Calculated properties

Calculations on Li2BiSbO6 in C2, #5 with DD-r²SCANH with spin-orbit coupling yield a calculated band gap of 4.38 eV.